Calculated properties

We ran PET-OMAD-S (machine-learned potential) on Ga7NP6 [I-4m2, No. 119] and found that its bulk modulus is 87 GPa.
We ran DFT-r2SCAN on Fe2AcGe2 [C2/m, No. 12] and found that its bulk modulus is 83 GPa.
We ran DFT-r2SCAN on Y4Zn3Ga [Pmm2] and found that its bulk modulus is 65 GPa.
We ran DFT-r2SCAN on Al3Ca2Si [R-3m, No. 166] and found that its bulk modulus is 66 GPa.